MACE-MPA-0+D3(BJ) (machine-learned potential) predicts that hafnium germanate in #46 has a cell volume V (24 atoms) of 646.3 Å³.
HSE06 gives LiLuS2 in R-3m a cell volume V (hexagonal axes, Z = 3) of 233.5 Å³.
PBEsol predicts that ZrTa2Nb3 in #123 has a cell volume V (6 atoms) of 109.6 Å³ and a volume per atom of 18.27 Å³.
r2SCAN gives CdBeGe2N4 in #82 a cell volume V of 177.8 Å³ and a number of atoms in the cell of 16.
PBEsol predicts that CaAgGe in #189 has a cell volume V of 186.7 Å³ and a number of atoms in the cell of 9.
r2SCAN gives HfV8Mo2W in #156 a cell volume V of 175.4 Å³ and a number of atoms in the cell of 12.
LDA gives PbSn2MgS4 in #10 a cell volume V of 181.4 Å³ and a number of atoms in the cell of 8.
r2SCAN predicts that Ca2FeIr4Si3 in P-4m2 has a cell volume V (10 atoms) of 167.7 Å³.
r2SCAN predicts that Sr2PtO4 in #74 has a cell volume V of 448.2 Å³, a number of atoms in the cell of 28 and a volume per atom of 16.01 Å³.
r2SCAN predicts that Mn2CoSn in Imm2 has a cell volume V of 120.6 Å³ and a number of formula units Z of 2.
HSE06 gives CsK2Au3Sb2 in #166 a cell volume V (hexagonal axes) of 795.5 Å³ and a number of atoms in the cell of 24.
r2SCAN+U predicts that Li2VO2F in P-3m1 has a cell volume V of 52.08 Å³ and a number of atoms in the cell of 6.
LDA predicts that Zr2Fe in I4/mcm has a cell volume V of 209.5 Å³ and a number of atoms in the cell of 12.
HSE06 gives Be2AsN3 in #36 a cell volume V of 204.7 Å³ and a number of atoms in the cell of 24.
r2SCAN+rVV10 gives Cu3ZnPo4 in #121 a cell volume V (Z = 2) of 448.6 Å³ and a volume per atom of 28.04 Å³.
EAM (force field) predicts that WPd5Cu4 in #123 (remark: doubtful: it relaxed to a cell whose proportions differ from the given one's by over 8%) has a cell volume V of 141.4 Å³, a number of formula units Z of 1 and a volume per atom of 14.14 Å³.
HSEsol+SOC gives Cr4Sn in #87 a cell volume V (10 atoms) of 124.6 Å³.
r2SCAN+rVV10+SOC predicts that AlGeTe3 in #162 has a cell volume V (10 atoms) of 298.9 Å³.
PET-OMat-S (machine-learned potential) gives HfZrTi2Si8 in C222 a cell volume V of 369.6 Å³ and a number of atoms in the cell of 24.
r2SCAN gives Zr3Pt4Si4 in #71 a cell volume V (22 atoms) of 357.4 Å³.
MACE-MPA-0 (machine-learned potential) gives La2PdCoSi4 in #38 a cell volume V (Z = 2) of 301.7 Å³.
r2SCAN gives EuTa2O6 in Pnma a cell volume V (Z = 4) of 467.3 Å³.
r2SCAN gives Ge5C3 in P-43m a cell volume V of 116.1 Å³ and a number of atoms in the cell of 8.
LDA gives Ba2AuO2I in #166 a cell volume V (hexagonal axes) of 486.5 Å³, a number of atoms in the cell of 18 and a volume per atom of 27.03 Å³.
PET-OMAD-S (machine-learned potential) gives Fe4Sb4Se3S in #1 a cell volume V of 205.2 Å³, a number of formula units Z of 1 and a volume per atom of 17.10 Å³.
SevenNet-0 (machine-learned potential) predicts that Sr4Bi2O in #139 has a cell volume V of 450.8 Å³, a number of formula units Z of 2 and a volume per atom of 32.20 Å³.
r2SCAN predicts that double perovskite lanthanum zinc titanate has a cell volume V of 247.2 Å³ and a number of formula units Z of 2.
PET-OMAD-S (machine-learned potential) gives vacancy-ordered double perovskite rubidium hexachlorostannate(IV) in #225 a cell volume V of 1029 Å³ and a number of atoms in the cell of 36.
r2SCAN gives RuNi2Al3 in P4/mmm a cell volume V of 74.26 Å³, a number of formula units Z of 1 and a volume per atom of 12.38 Å³.
r2SCAN+U predicts that La2MnO4 in #64 has a cell volume V (Z = 4) of 411.9 Å³.
PBEsol predicts that WCo in #166 has a cell volume V (hexagonal axes, 6 atoms) of 78.84 Å³ and a volume per atom of 13.14 Å³.
PET-OMAD-S (machine-learned potential) gives antifluorite dilithium selenide a cell volume V of 210.4 Å³, a number of atoms in the cell of 12 and a volume per atom of 17.53 Å³.